Q: What does r2SCAN meta-GGA give for TlSr$_{2}$RuO$_{6}$ in P2$_{1}$/c, #14?
A: The ΔH$_{f}$ is -1.93 eV per atom.

Task: estimate the r2SCAN+rVV10 with HSE06 band edges result for Cmcm MgTi2O5(001) on F-43m SiC(110).
Answer: valence-band edge of MgTi$_{2}$O$_{5}$ above that of SiC -2.00 eV and conduction-band edge of MgTi$_{2}$O$_{5}$ above that of SiC 0.23 eV

Q: What does Boltzmann equation in r2SCAN give for La$_{3}$Au$_{3}$BiSb$_{3}$ in R3m, #160?
A: The coherence fraction κ$_{C}$/(κ$_{P}$ + κ$_{C}$) at 300 K from r2SCAN BTE calculations is 14.22 % and the mean relative phonon linewidth at 300 K (BTE, r2SCAN) is 5.05 %.

Task: estimate the r2SCAN+rVV10 result for FrNbCl6 in C2/c.
Answer: cell volume per atom 28.9 Å³ per atom

Task: estimate the r2SCAN+U result for Cr$_{8}$O$_{21}$ in P$\bar{1}$, #2.
Answer: density ρ 3.08 g cm⁻³ and E$_{hull}$ (compound itself excluded from the hull) 38 meV per atom

Q: What does r2SCAN meta-GGA give for Co$_{3}$Al in Pm$\bar{3}$m, #221?
A: The interband imaginary permittivity ε″ at 3 eV is 10 and the interband imaginary permittivity ε″ at 5 eV is 6.9.

Task: estimate the SevenNet-0 (machine-learned potential) result for ZrFeSb in P63mc (remark: without LO-TO splitting).
Answer: highest-frequency Γ mode without LO–TO splitting 203 cm-1

Task: estimate the HSE06 hybrid DFT result for ScAg2Zn in Fm-3m.
Answer: cell volume per atom 17.8 Å³ per atom

Q: What does r2SCAN meta-GGA give for NaPbF$_{5}$ in C2/c, #15?
A: The Bader volume averaged over Na sites is 8.7 Å^3, the Bader volume averaged over Pb sites is 13.3 Å^3 and the Bader volume averaged over F sites is 18.0 Å^3.

Q: What does HSE06 hybrid DFT give for the Al–P complex ($\mathrm{Al_{Si}}$–$\mathrm{P_{Si}}$) in hafnon (HfSiO$_{4}$) (remark: Al_Si–P_Si(-4) has rearranged away from the named sites; some electrons of Al_Si–P_Si(-4) may be the host's own)?
A: The defect magnetic moment μ in the q = -4 state is 0 Bohr magnetons.

Q: What does r2SCAN meta-GGA give for Rb2WO4 in C2/m?
A: The n(Rb 4p) per atom summed over filled states is 6.0, the centroid of the occupied Rb 4p PDOS (E$_{VBM}$ = 0) is -8.33 eV, the n(W 5d) per atom summed over filled states is 3.2, the centroid of the occupied W 5d PDOS (E$_{VBM}$ = 0) is -2.93 eV, the n(O 2p) per atom summed over filled states is 4.9 and the centroid of the occupied O 2p PDOS (E$_{VBM}$ = 0) is -1.41 eV.

Task: estimate the r2SCAN meta-GGA result for LiMnScTi3O8 in R3m.
Answer: shear modulus μ 64 GPa and Young's modulus (Y) 168 GPa